DFT results

NiPt(NH3)4(C2O4)2·4H2O (I222) by r²SCAN+U+rVV10 -> mean combined spin moment of each Ni atom and the polarization it induces 2 Bohr magnetons
VSnF₂ (C2/m, #12) by DFT (r2SCAN) -> mean combined spin moment of each V atom and the polarization it induces 2.96 Bohr magnetons
ZrCr2Al4 (I4/mmm) by DFT (r2SCAN) -> mean combined spin moment of each Cr atom and the polarization it induces 2.64 Bohr magnetons
FeTiGe₂ (P4/nmm, #129) by DFT (r2SCAN) -> mean combined spin moment of each Fe atom and the polarization it induces 2.78 Bohr magnetons
wurtz-kesterite FeAg₂SiS₄ by DFT (r2SCAN) -> mean combined spin moment of each Fe atom and the polarization it induces 4 Bohr magnetons
C16H20Cl2FeMnN6O2 (P-1) by r²SCAN+rVV10 -> mean combined spin moment of each Mn atom and the polarization it induces 5 Bohr magnetons
RhSc₂Y₂ (C2/c, #15) by DFT (r2SCAN) -> mean combined spin moment of each Y atom and the polarization it induces 0.35 Bohr magnetons, mean combined spin moment of each Sc atom and the polarization it induces 0.13 Bohr magnetons
GaRhTi₂ (P4/mmm, #123) by DFT (r2SCAN) -> mean combined spin moment of each Ti atom and the polarization it induces 0.69 Bohr magnetons